First-principles data

compound & symmetry & system & theory & remark & result & measured \\
\hline
teschemacherite (NH$_{4}$HCO$_{3}$) & - & - & r²SCAN+rVV10 shifted to the HSE06 gap & - & RI at 589 nm (along a) 1.45; real part of the refractive index for E ∥ b at 589 nm 1.57; index of refraction for c-polarized light (589 nm) 1.58 & refractive index 1.536 (teschemacherite, single crystal, at 589 nm, single listed index) \\
V$_{4}$Ta$_{2}$O$_{9}$ & R-3 & - & r²SCAN+U & - & mass density 7.17 g/cm³ & - \\
Li2SiSe3 & Cmc21 & - & r²SCAN + SOC & - & valence-band spin splitting Δ$_{v}$ 0.00 meV; SOC-induced conduction-band spin splitting 13 meV & - \\
Tl$_{3}$AsO$_{4}$ & P6$_{3}$ & holes & HSE06 + SOC & - & thermopower S with 1e+18 carriers/cm³ at 600 K 709 uV/K; thermopower S with 1e+19 carriers/cm³ at 600 K 511 uV/K; thermopower S with 1e+20 carriers/cm³ at 600 K 313 uV/K; thermopower S with 1e+21 carriers/cm³ at 600 K 119 uV/K & - \\
WYN$_{3}$ & Ama2 & - & r²SCAN & - & C$_{44}$ 35.5 GPa; C$_{55}$ 93.1 GPa; C$_{66}$ 85.7 GPa & - \\
tetragonal YSi$_{2}$(103)/tetragonal MgF$_{2}$(100) Schottky contact & - & - & r²SCAN+rVV10 with HSE06 band edges & this method failed a lab check: a barrier's change between two metals on one substrate & Schottky barrier Φ$_{n}$ 2.58 eV; Schottky barrier Φ$_{p}$ 7.05 eV & - \\
HfBi$_{2}$SrO$_{6}$ & R3 & - & HSE & - & unit-cell edge length a 6.034 Å; lattice parameter c 15.36 Å; mass density 8.025 g/cm³; average distance from each atom to its closest neighbor 2.148 Å; shortest O nearest-neighbour distance 2.044 Å; d$_{max}$ from O to its first coordination shell 2.523 Å & - \\
Zn$_{2}$Ca$_{2}$O$_{2}$SeTe & P3m1 & - & GGA-PBEsol & without LO-TO splitting & maximum zone-center phonon frequency (no LO-TO splitting) 580 cm-1 & - \\
PtIrCo$_{2}$Zr$_{8}$ & P42$_{1}$2 & 2/2 superlattice & r²SCAN & - & formation energy per atom -0.48 eV atom⁻¹ & - \\
AlKP$_{4}$O$_{12}$ & C2/m & electrons & r²SCAN + SOC & - & maximum S²σ/τ at 300 K 3.0 ×10¹⁰ W/(m K² s); maximum S²σ/τ at 600 K 8.7 ×10¹⁰ W/(m K² s); maximum S²σ/τ at 900 K 15 ×10¹⁰ W/(m K² s) & - \\
R-3m NaInSe2(10-14) on F-43m ZnSe(110) & - & - & r²SCAN+rVV10 with HSE06 band edges & - & valence band offset (NaInSe$_{2}$ relative to ZnSe) -0.48 eV; conduction band offset (NaInSe$_{2}$ relative to ZnSe) -1.04 eV & - \\
Mn$_{2}$Tm & P6$_{3}$/mmc & - & r²SCAN & - & B$_{0}$ 58 GPa & - \\
In$_{2}$ZrHf$_{3}$C$_{2}$ & P-3m1 & - & r²SCAN & - & unit-cell edge length a 3.322 Å; lattice parameter c 29.70 Å; mass density 10.30 g/cm³; average distance from each atom to its closest neighbor 2.486 Å & - \\
bct In(101)/rhombohedral Pt$_{3}$Te$_{4}$(0001) interface & - & - & r²SCAN+rVV10 & - & interface separation energy 0.781 J/m²; shortest interfacial contact distance 3.04 Å; junction contact potential -0.780 eV & - \\
WCr$_{2}$MnO$_{8}$ & Cmmm & - & r²SCAN+U & - & volume 10.1 Å3/atom & - \\
Cr$_{2}$Na$_{2}$As$_{2}$H & I4/mmm & - & r²SCAN & - & magnetic moment per atom 0.00 μB/atom & - \\